Calculated properties

Within HSE06 with r²SCAN's spin-orbit shift, WTeS on Mo0.5W0.5Te2 is found to have a calculated band gap of Mo$_{0.5}$W$_{0.5}$Te$_{2}$ of 1.286 eV and a calculated band gap of WTeS of 1.649 eV.
a bilayer with MoS$_{2}$ on top of WSeTe was studied in HSE06 with r²SCAN's spin-orbit shift, where its calculated band gap of WSeTe equals 1.49 eV and its calculated band gap of MoS$_{2}$ equals 2.07 eV.
Within HSE06 with r²SCAN's spin-orbit shift, PtTeS on phosphorene (remark: unreliable, as it has next to no gap) is found to have a calculated band gap of phosphorene of 1.554 eV and a calculated band gap of PtTeS of 1.230 eV.
a bilayer with Bi$_{2}$Se$_{3}$ on top of GaS was studied in HSE06 with r²SCAN's spin-orbit shift, where its calculated band gap of GaS equals 3.30 eV.
Within HSE06 with r²SCAN's spin-orbit shift, ZrSe2 on ZrSeS is found to have a calculated band gap of ZrSeS of 1.38 eV and a calculated band gap of ZrSe$_{2}$ of 1.08 eV.
Within HSE06 with r²SCAN's spin-orbit shift, a bilayer with InOCl on top of Sb$_{2}$Te$_{3}$ is found to have a calculated band gap of Sb$_{2}$Te$_{3}$ of 0.718 eV and a calculated band gap of InOCl of 4.25 eV.
Within HSE06 with r²SCAN's spin-orbit shift, MoSSe on SnS2 is found to have a calculated band gap of SnS$_{2}$ of 2.457 eV and a calculated band gap of MoSSe of 1.938 eV.
Within HSE06 with r²SCAN's spin-orbit shift, Bi2Te3 on GeH is found to have a calculated band gap of GeH of 1.95 eV.
a bilayer with WS$_{2}$ on top of ZrNI was studied in HSE06 with r²SCAN's spin-orbit shift, where its calculated band gap of ZrNI equals 1.17 eV and its calculated band gap of WS$_{2}$ equals 2.04 eV.
Within HSE06 with r²SCAN's spin-orbit shift, Mo0.25W0.75S2 on PtTe2 is found to have a calculated band gap of PtTe$_{2}$ of 0.646 eV and a calculated band gap of Mo$_{0.25}$W$_{0.75}$S$_{2}$ of 2.05 eV.
a bilayer with SrFI on top of MoSSe was studied in HSE06 with r²SCAN's spin-orbit shift, where its calculated band gap of MoSSe equals 1.94 eV and its calculated band gap of SrFI equals 5.42 eV.
Within HSE06 with r²SCAN's spin-orbit shift, a bilayer with Sb$_{2}$Te$_{2}$Se on top of PbI$_{2}$ is found to have a calculated band gap of PbI$_{2}$ of 2.54 eV and a calculated band gap of Sb$_{2}$Te$_{2}$Se of 0.762 eV.
a bilayer with MgAl$_{2}$Se$_{4}$ on top of MoSi$_{2}$N$_{4}$ was studied in HSE06 with r²SCAN's spin-orbit shift, where its calculated band gap of MoSi$_{2}$N$_{4}$ equals 2.40 eV and its calculated band gap of MgAl$_{2}$Se$_{4}$ equals 2.10 eV.
a bilayer with PtSeS on top of PtTeSe was studied in HSE06 with r²SCAN's spin-orbit shift, where its calculated band gap of PtTeSe equals 1.131 eV and its calculated band gap of PtSeS equals 2.111 eV.
Within HSE06 with r²SCAN's spin-orbit shift, a bilayer with Mo$_{0.75}$W$_{0.25}$Se$_{2}$ on top of MoTe$_{2}$ is found to have a calculated band gap of MoTe$_{2}$ of 1.37 eV and a calculated band gap of Mo$_{0.75}$W$_{0.25}$Se$_{2}$ of 1.78 eV.
Within HSE06 with r²SCAN's spin-orbit shift, a bilayer with WS$_{2}$ on top of MoSSe is found to have a calculated band gap of MoSSe of 1.94 eV and a calculated band gap of WS$_{2}$ of 2.04 eV.